{"compound": "orthorhombic Ba3AgAs4", "space_group": "Immm", "method": "r2SCAN+rVV10", "Fermi-level density of states [per eV per atom]": 0.20}
{"compound": "trigonal HfNb3V8", "space_group": "P3m1", "method": "r2SCAN", "Hf-site V_zz [×10²¹ V/m²]": 6.35, "electric field gradient asymmetry η at the hafnium nucleus": 0.00, "Hf quadrupolar coupling magnitude [MHz]": 517, "highest Hf NQR frequency [MHz]": 111}